Ba2ZnH6 (I4/mmm) by PBEsol => volume of the unit cell (18 atoms) 235.0 Å³, volume per atom 13.06 Å³
Ca6MnN5 (P63/mcm) by r²SCAN => volume of the unit cell 407.3 Å³, number of atoms in the cell 24